compound	symmetry	functional	result
tetragonal Ag2O4V	I-42m, #121	r2SCAN+rVV10	unit cell volume 199.1 Å³; number of formula units Z 2; volume per atom 14.22 Å³
tetragonal BaO7Rb2Ta2	I4/mmm, #139	r²SCAN	volume of the conventional unit cell (24 atoms) 369.6 Å³
orthorhombic ClCsI2Pb	Pmn21, #31	PBEsol	conventional cell volume 801.6 Å³; number of formula units Z 4; volume per atom 40.08 Å³
cubic BaPdSn	P213, #198	r²SCAN	cell volume V (Z = 4) 366.6 Å³
triclinic Ga2Li2SSeTe2	P1, #1	r²SCAN	unit cell volume 204.7 Å³; number of atoms in the cell 8
quaternary Heusler AlCoFeV	F-43m, #216	r²SCAN	unit-cell volume 188.3 Å³; number of atoms in the cell 16
orthorhombic AlTi6Zn5	Cmmm, #65	r²SCAN	volume of the unit cell 368.9 Å³; number of formula units Z 2; volume per atom 15.37 Å³
orthorhombic MoReS8W2	Pmm2, #25	r2SCAN+rVV10	unit cell volume 216.7 Å³; number of formula units Z 1
KNa3O2	Imma	MACE-MPA-0 (machine-learned potential)	unit-cell volume (24 atoms) 462.0 Å³
orthorhombic Cs8HN21O	Pmm2, #25	r²SCAN	cell volume (Z = 1) 689.1 Å³
rhombohedral Ba2Ca3Ge	R-3m, #166	PET-MAD-S 1.6 (machine-learned potential)	cell volume (hexagonal axes, 18 atoms) 713.5 Å³
trigonal Be2LiNaP2	P-3m1, #164	MACE-MPA-0+D3(BJ) (machine-learned potential)	unit cell volume 87.85 Å³; number of atoms in the cell 6
orthorhombic RhTi	Cmcm, #63	MACE-MPA-0 (machine-learned potential)	unit cell volume 241.5 Å³; number of atoms in the cell 16
rhombohedral AuPt2Sn4	R-3m, #166	r²SCAN	unit-cell volume (hexagonal axes) 463.1 Å³; number of formula units Z 3
monoclinic AgAuK2Se2	C2/m, #12	HSE06	unit cell volume 368.5 Å³; number of formula units Z 2; volume per atom 30.71 Å³
tetragonal BC2Ga2	I4/mmm, #139	PBEsol	unit cell volume (Z = 2) 108.0 Å³
monoclinic LaO6SbSr2	P21/c, #14	r²SCAN	unit cell volume (Z = 2) 302.0 Å³
Lu2TaNbO8	P2	MACE-MPA-0 (machine-learned potential)	cell volume (12 atoms) 151.9 Å³; volume per atom 12.66 Å³
triclinic N5Ti4Y	P1, #1	r²SCAN	unit-cell volume (60 atoms) 646.8 Å³
rhombohedral Fe9Ti2Y	R-3m, #166	r²SCAN	unit cell volume (hexagonal axes) 501.1 Å³; number of atoms in the cell 36
Ba9Ni	P1	PBEsol	unit cell volume (20 atoms) 1062 Å³
rhombohedral Cl3Ge	R-3, #148	HSE06+D3	conventional cell volume (hexagonal axes) 795.3 Å³; number of atoms in the cell 24
trigonal LiRhS2	P-3m1, #164	r2SCAN+D3(BJ)-ATM	conventional cell volume 61.74 Å³; number of formula units Z 1
Ba4CePu3O12	Im-3m	r²SCAN	unit cell volume 683.6 Å³; number of atoms in the cell 40